DFT results

tetragonal VCrRh (space group P4/nmm); DFT (r2SCAN); ΔE_hull 100 meV per atom; cohesive energy Ec 4.73 eV per atom; DOS at the Fermi level 0.61 per eV per atom; band value of the electronic specific heat coefficient 4.32 mJ/(mol K²); ρ 8.55 g/cm^3
trigonal Zr2TiSe3Te3 (space group P3m1); PBEsol+DMFT; electronic specific heat coefficient 5.688 mJ/(mol K²)
hexagonal MgNi3In2 (space group P6/mmm); DFT (r2SCAN); ΔE_hull 46 meV per atom; cohesive energy Ec 3.57 eV per atom; DOS at the Fermi level 0.44 per eV per atom; band value of the electronic specific heat coefficient 6.24 mJ/(mol K²); ρ 7.14 g/cm^3
orthorhombic MgLa2Co2 (space group Cmmm), -2.4% [001] uniaxial strain; PBEsol+DMFT; electronic specific heat coefficient 18.915 mJ/(mol K²)
BaZnGa2Sn (space group Imm2); DFT (r2SCAN); ΔE_hull 37 meV per atom; cohesive energy Ec 2.94 eV per atom; DOS at the Fermi level 0.25 per eV per atom; band value of the electronic specific heat coefficient 2.95 mJ/(mol K²); ρ 6.36 g/cm^3; E_form (SOC) -0.451 eV per atom
Li8NbO6 (space group P-1); DFT (r2SCAN); Cv(50 K) 15 J/(mol K); Cv(100 K) 74 J/(mol K); Cv(200 K) 196 J/(mol K); Cv(298 K) 268 J/(mol K); Cv(600 K) 342 J/(mol K); Cv(1000 K) 362 J/(mol K)
cubic PtPdNi4 (space group F-43m); PBEsol+DMFT; electronic specific heat coefficient 144.48 mJ/(mol K²)
tetragonal Zr2RuPdSb2 (space group I-42d); DFT (r2SCAN); Cv(50 K) 39.0 J/(mol K); Cv(100 K) 96.6 J/(mol K); Cv(200 K) 133.2 J/(mol K); Cv(298 K) 141.6 J/(mol K); Cv(600 K) 147.6 J/(mol K); Cv(1000 K) 148.8 J/(mol K)
tetragonal Sc5Mg4Pt4 (space group I4/m); DFT (r2SCAN); ΔE_hull 20 meV per atom; cohesive energy Ec 4.70 eV per atom; DOS at the Fermi level 0.74 per eV per atom; band value of the electronic specific heat coefficient 22.6 mJ/(mol K²); ρ 7.26 g/cm^3; E_form (SOC) -0.873 eV per atom
LuNi4Ga2Al (space group R-3m); PBEsol+DMFT; electronic specific heat coefficient 8.904 mJ/(mol K²)
monoclinic YbTaH7 (space group P21/m); DFT (r2SCAN); ΔE_hull 0.0 meV per atom; cohesive energy Ec 3.27 eV per atom; DOS at the Fermi level 0.18 per eV per atom; band value of the electronic specific heat coefficient 3.78 mJ/(mol K²); ρ 7.41 g/cm^3; E_form (SOC) -0.344 eV per atom
delta′-Ti2N; DFT (r2SCAN); S_vib at 50 K 1.8 J/(mol K); S_vib at 100 K 10.5 J/(mol K); S_vib at 200 K 33.3 J/(mol K); S_vib at 298 K 53.7 J/(mol K); S_vib at 600 K 98.4 J/(mol K); S_vib at 1000 K 135.0 J/(mol K)
orthorhombic Y6CoNi (space group Pmc21); DFT (r2SCAN); ΔE_hull 17 meV per atom; cohesive energy Ec 4.38 eV per atom; DOS at the Fermi level 0.85 per eV per atom; band value of the electronic specific heat coefficient 16.08 mJ/(mol K²); ρ 5.13 g/cm^3
monoclinic Na2Ti3O7 (space group P21/m); DFT (r2SCAN); Cv(50 K) 32 J/(mol K); Cv(100 K) 96 J/(mol K); Cv(200 K) 185 J/(mol K); Cv(298 K) 229 J/(mol K); Cv(600 K) 277 J/(mol K); Cv(1000 K) 290 J/(mol K) [lab value: heat capacity = 229.5 J/(mol K) (monoclinic, 298.15 K)]
tetragonal YMo2Ge2C (space group P4/mmm); DFT (r2SCAN); ΔE_hull 79 meV per atom; cohesive energy Ec 5.50 eV per atom; DOS at the Fermi level 0.49 per eV per atom; band value of the electronic specific heat coefficient 6.90 mJ/(mol K²); ρ 7.46 g/cm^3
monoclinic Co2Pd2Ni5 (space group C2/m); PBEsol+DMFT; electronic specific heat coefficient 240.39 mJ/(mol K²)
orthorhombic Sc3Pt4Ge4 (space group Immm); DFT (r2SCAN); ΔE_hull 57 meV per atom; cohesive energy Ec 5.54 eV per atom; DOS at the Fermi level 0.34 per eV per atom; band value of the electronic specific heat coefficient 8.8 mJ/(mol K²); ρ 10.62 g/cm^3; E_form (SOC) -0.951 eV per atom
cubic NbFeSn (space group F-43m); DFT (r2SCAN); ΔE_hull 86 meV per atom; cohesive energy Ec 4.81 eV per atom; DOS at the Fermi level 0.34 per eV per atom; band value of the electronic specific heat coefficient 2.43 mJ/(mol K²); ρ 8.09 g/cm^3; E_form (SOC) -0.026 eV per atom
tetragonal Y3CoZn2 (space group P4/mmm); PBEsol+DMFT; electronic specific heat coefficient 18.558 mJ/(mol K²)
Ti8N5 (space group R-3m); r2SCAN, harmonic, at constant volume; molar heat capacity at constant volume at 298 K (harmonic, r²SCAN) 244 J/(mol K)
AlB2-type CrB2; PBEsol+DMFT; electronic specific heat coefficient 18.636 mJ/(mol K²) [lab value: Sommerfeld coefficient = 13.59 mJ/(mol K²)]
hexagonal La (space group P6/mmm); DFT (r2SCAN); ΔE_hull 12 meV per atom; cohesive energy Ec 3.92 eV per atom; DOS at the Fermi level 1.40 per eV per atom; band value of the electronic specific heat coefficient 3.30 mJ/(mol K²); ρ 6.19 g/cm^3 [lab value: La (P63/mmc): cohesive energy = 103.1 kcal/mol (298 K); La (hex, P63/mmc): Sommerfeld coefficient = 10 mJ/(mol K²); La (phase not stated): density = 6.15 g/cm³ (293 K, one allotrope, not named)]
orthorhombic La5ScIn6 (space group Immm); DFT (r2SCAN); ΔE_hull 36 meV per atom; cohesive energy Ec 3.78 eV per atom; DOS at the Fermi level 0.49 per eV per atom; band value of the electronic specific heat coefficient 13.8 mJ/(mol K²); ρ 6.73 g/cm^3
tetragonal LaCoPtSi2 (space group P4/nmm); PBEsol+DMFT; electronic specific heat coefficient 13.015 mJ/(mol K²)
orthorhombic NaAgPbBr4 (space group Imma); r2SCAN+rVV10; Cv(50 K) 103.6 J/(mol K); Cv(100 K) 147.7 J/(mol K); Cv(200 K) 166.6 J/(mol K); Cv(298 K) 170.8 J/(mol K); Cv(600 K) 173.6 J/(mol K); Cv(1000 K) 174.3 J/(mol K)
monoclinic La2Fe2P2N (space group C2/m); DFT (r2SCAN); ΔE_hull 67 meV per atom; cohesive energy Ec 5.22 eV per atom; DOS at the Fermi level 0.46 per eV per atom; band value of the electronic specific heat coefficient 7.63 mJ/(mol K²); ρ 6.31 g/cm^3
tetragonal Ti5FeSb2 (space group I4/mcm); DFT (r2SCAN); ΔE_hull 31 meV per atom; cohesive energy Ec 4.59 eV per atom; DOS at the Fermi level 0.92 per eV per atom; band value of the electronic specific heat coefficient 17.44 mJ/(mol K²); ρ 6.43 g/cm^3; E_form (SOC) -0.438 eV per atom
tetragonal SmAuSb2 (space group P4/nmm); r2SCAN+rVV10 (remark: 4f levels left out); ΔE_hull 41 meV per atom; DOS at the Fermi level 0.30 per eV per atom; band value of the electronic specific heat coefficient 2.80 mJ/(mol K²); ρ 10.02 g/cm^3; E_form (SOC) -0.788 eV per atom
cubic ordered Ta0.5Nb0.5W (space group Fm-3m); PBEsol+DMFT; electronic specific heat coefficient 3.298 mJ/(mol K²)
monoclinic NbRhPt4 (space group C2/m); DFT (r2SCAN); ΔE_hull 45 meV per atom; cohesive energy Ec 6.25 eV per atom; DOS at the Fermi level 0.85 per eV per atom; band value of the electronic specific heat coefficient 12.06 mJ/(mol K²); ρ 17.69 g/cm^3; E_form (SOC) -0.475 eV per atom
Fe6C3N2 (space group R-3m), at 6 GPa; PBEsol+DMFT; electronic specific heat coefficient 32.95 mJ/(mol K²)
orthorhombic Sr10Si10O (space group Immm); DFT (r2SCAN); ΔE_hull 3 meV per atom; cohesive energy Ec 3.98 eV per atom; DOS at the Fermi level 0.28 per eV per atom; band value of the electronic specific heat coefficient 13.9 mJ/(mol K²); ρ 3.50 g/cm^3